First-principles data

57.9HfO2-21.1ZrO2-15.8TiO2-5.3Al2O3 glass (mol%) | r²SCAN+rVV10 (remark: a learned potential made the glass) | material density: 7.335 g/cm^3 | E-modulus: 134.359 GPa | average cation coordination number: 6.131 | mean bond distance: 2.070 angstrom | formation energy relative to the pure elements: -3.599 eV atom⁻¹
Hg2AsF6 (space group C2/m) | r²SCAN+rVV10 | DOS(EF): 0.044 per eV per atom
K2TlRhCl6 (space group R-3) | r²SCAN+rVV10 | in-plane electron effective mass m*ab: 0.64 m_e | electron mass parallel to the c-axis: 1.2 m_e
LaAuZn3 (space group Cmcm, orthorhombic) | r2SCAN meta-GGA | spectral width of the hyperbolic regime: 0.00 eV | avg. Im ε_inter for λ from 800 to 2500 nm: 45
SrPuIrO6 (space group P-31c, trigonal) | r²SCAN+U | magnetization M: 0.0 μB per atom
anti-K2NiF4-type Ca4Bi2O | r²SCAN + SOC (remark: The undoped crystal's own electrons and holes change the coefficient by 10 μV/K or more up to 10¹⁸ per cm³ at 900 K, and the second set's often at heavier doping and lower temperature too. Those values hang on the gap, and on giving electrons and holes the same relaxation time. r2SCAN usually makes a gap too narrow. HSE06 gives these bands a gap of 0.87 eV) | σ/τ at zero doping and T = 300 K: 3.1e-06 ×10¹⁸ per Ω m s | σ/τ at zero doping and T = 600 K: 0.0053 ×10¹⁸ per Ω m s | σ/τ at zero doping and T = 900 K: 0.081 ×10¹⁸ per Ω m s
La3Y13O24 (space group P1, triclinic) | r2SCAN meta-GGA | conduction-band Fröhlich electron–phonon coupling constant: 2.09 | polaron binding energy E_pol (electron): 152 meV | electron polaron mass: 0.94 m_e | mean energy of the longitudinal polar phonons: 71 meV
HfH2(101) grown on SrSe(100) | r²SCAN+rVV10 | minimum distance across the interface d_min: 2.47 angstrom | interfacial dipole energy: 1.09 eV
Zr2Te (space group P-3m1) | HSE06 hybrid DFT | lowest q = 0 optical phonon frequency ν_opt (minus sign if imaginary): 137.5 cm^-1
Sc2BiAsO6 (space group R3m, rhombohedral) | DFT (PBEsol) | lowest q = 0 optical phonon frequency ν_opt (minus sign if imaginary): -39.08 cm^-1 | direction-averaged optical dielectric constant: 4.617 | long-wavelength index of refraction (isotropic average): 2.149
YCmV2O8 (space group I-4m2, tetragonal) | r2SCAN meta-GGA | hole effective density of states (Nv) at 300 K: 1.4e+21 cm⁻³ | energy separation to the next valence band of the same spin: 0.00 eV | E_VBM − E_VBM(opposite spin): 0.87 eV
Zr2CoNi (space group P21/m, monoclinic) | r2SCAN meta-GGA | magnetization M: 0.0 μB per atom